DFT results

Formula  Space group  Method  Unit cell volume (20 atoms) [Å³]
orthorhombic Zr$_{3}$AlO  Cmcm  DFT-HSE06  341.3